Simulation summary

Within SevenNet-0 (machine-learned potential), indium oxide in No. 12 is found to have a conventional cell volume of 383.7 Å³ and a number of formula units Z of 6.
Sr4HgF10 in I4/m was studied in r²SCAN, where its cell volume (30 atoms) equals 473.4 Å³.